{"compound": "bilayer MoO3", "method": "r²SCAN+rVV10", "remark": "this method failed a lab check: normal stiffness", "normal stiffness [GPa/nm]": 64.9}